Computed values

Within DFT-r2SCAN, Au2BaEu in Pmn2_1 is found to have a minimum Au–Au interatomic distance of 3.05 Å, a Eu–Au nearest-neighbor distance of 3.16 Å and a Ba–Au nearest-neighbor distance of 3.35 Å.
Cs3Pt4Sn2 in Fmm2 was studied in r2SCAN+rVV10, where its theoretical density equals 6.76 g/cc, its formation energy with respect to competing phases equals 89 meV per atom, its E_coh equals 4.06 eV/atom and its density of states at the Fermi level equals 0.49 per eV per atom.
bismuth monotelluride in P4/mmm was studied in DFT (LDA), where its average DOS within approximately ±0.4 eV of the Fermi level equals 0.507 states/eV per atom.
CdF6Pa in Fm-3m was studied in DFT-r2SCAN, where its absolute local spin moment on Pa including SOC equals 0.75 μB and its net spin moment with SOC equals 0.95 μB per formula unit.
Al5Ba4InSr in P-6m2 was studied in DFT-r2SCAN, where its absorption cross section per unit volume of a small sphere in water from 400 to 700 nm equals 18 μm²/μm³ and its absorption cross section per unit volume of a small sphere in water from 700 to 1350 nm equals 7.0 μm²/μm³.
Ag8Al4Ga in Amm2 was studied in DFT-r2SCAN, where its C11 equals 139 GPa, its C12 equals 78.9 GPa, its C13 equals 74.7 GPa, its C22 equals 166 GPa, its C23 equals 76.1 GPa and its C33 equals 162 GPa.
Te4V5 in I4/m (+2.25% [001]/[110] shear strain) was studied in optB88-vdW, where its net spin moment equals 0.06 μB per atom.
Bi2Cs3K2Li in R-3m was studied in rev-vdW-DF2, where its B_0 equals 11 GPa.
Within r2SCAN+SOC, orthorhombic tantalum(V) nitride is found to have a σ_a/τ (undoped, 900 K) of 0.00074 ×10¹⁸ per Ω m s, a ratio of b-axis electrical conductivity to relaxation time at 900 K without doping of 0.00015 ×10¹⁸ per Ω m s and a σ_c/τ (undoped, 900 K) of 0.00039 ×10¹⁸ per Ω m s.
Within DD-r2SCANH with spin-orbit coupling, O20Sn7Zr3 in Cmmm is found to have a computed band gap of 5.07 eV.
A neutral Si vacancy in Ba2Si3O8 in P21 (site 2a at 0.15 0.93 0.89, Si-rich) was studied in DFT-r2SCAN, where its variation of the total magnetic moment equals 0.0 μB.
K4CuBr5 in R3m was studied in DFT (LDA) (remark: doubtful: it relaxed to a cell whose proportions differ from the given one's by over 8%), where its heat of formation equals -1.63 eV/atom.
Within DFT-r2SCAN, I12La6NaOs in R-3 (remark: without scattering by spins) is found to have a BTE-calculated LTC along the a axis at 300 K using r2SCAN of 0.47 W m⁻¹ K⁻¹, a κ_L along b at 300 K (r2SCAN, phonon BTE) of 0.47 W m⁻¹ K⁻¹, a lattice thermal conductivity κ_L in the c direction at 300 K from the phonon BTE with the r2SCAN functional of 0.46 W m⁻¹ K⁻¹, an isotope-pure κ_ph at T = 300 K, averaged over directions (BTE, r2SCAN) of 0.46 W m⁻¹ K⁻¹ and a max. principal κ_L (300 K, BTE, r2SCAN) of 0.47 W m⁻¹ K⁻¹.
tetragonal perovskite PTO was studied in r2SCAN+U, where its theoretical density equals 7.60 g/cc and its formation energy with respect to competing phases equals -21 meV per atom. Experimentally, it has a density of 7.9 g/cm³ (single crystal).
Neutral Y on the Zn site (YZn) in GaY3Zn2 in P4/mmm (24-atom supercell, elemental reference states) was studied in DFT (LDA) (remark: doubtful: it includes the strain energy of another functional's geometry), where its formation energy E_f equals 1.50 eV.
Co2PdPtSi2 in P4mm (+0.75% strain applied along the [110] axis) was studied in DFT-PBEsol (remark: without LO-TO splitting), where its top zone-centre optical mode equals 435 1/cm.